First-principles data

Calculations on the strontium palladium zinc germanide Sr$_2$Pd$_4$ZnGe$_3$ in P$\bar{4}$m2, #115 with r²SCAN yield a reflectivity at 450 nm of 47 %, a reflectivity at 550 nm of 64 %, a reflectivity at 633 nm of 64 % and a reflectivity at 650 nm of 65 %.
Calculations on the Sr-Ca-Bi compound SrCa$_2$Bi$_2$ in P$\bar{3}$m1, #164 with r²SCAN+rVV10 yield a CBM effective mass of 0.66 mₑ.
With r²SCAN, we obtain for the Ta-Ru-Zn compound TaRu$_2$Zn in Fm$\bar{3}$m, #225 a D(E$_F$) with spin-orbit interaction of 0.85 per eV per atom and a cohesive energy with SOC of 5.70 eV per atom.
With r²SCAN+rVV10, we obtain for LaSb$_3$Se$_6$ in P2$_1$/m, #11 an electric field gradient V$_{zz}$ at La of -3.54 ×10²¹ V/m², a La quadrupolar asymmetry parameter η$_Q$ of 0.05, a magnitude of C$_Q$(La) of 17.6 MHz and a position of the highest-frequency peak in the lanthanum NQR spectrum of 3.78 MHz.